Computed values

Task: estimate the MACE-MPA-0 (machine-learned potential) result for ferroelectric LiTaO3.
Answer: unit cell volume (hexagonal axes, Z = 6) 326.0 Å³